Computed values

trigonal CsKPb2As2 (No. 156); PBEsol; unit cell volume 208.2 Å³; number of formula units Z 1